When trigonal B4N2PAs [P3m1, No. 156] is calculated with PBE, the unit cell volume is 74.90 Å³ and the number of atoms in the cell is 8.

When BaCu2In [P63/mmc] is calculated with r²SCAN, the unit cell volume is 201.6 Å³, the number of atoms in the cell is 8 and the volume per atom is 25.20 Å³.